Computed values

Formula	Space group	Functional	Hole mobility at 900 K (AMSET) [cm²/Vs]	(S²σ)_max for hole doping (AMSET, T = 900 K) [μW/(cm K²)]	AMSET thermopower at 900 K for 10¹⁹ cm⁻³ hole doping [uV/K]	p-type zT_max at 900 K for an assumed κ_lat	AMSET hole mobility along the second-best axis at 900 K [cm²/Vs]	Hole POP scattering rate at 900 K (undoped crystal) [per ps]
Mg2 S2 Se1 Zn1	Cmc2_1	AMSET without the carriers' screening of phonons (r²SCAN's bands fitted to HSE06's, with spin-orbit coupling)	1	4.7	545	0.35	1	469.9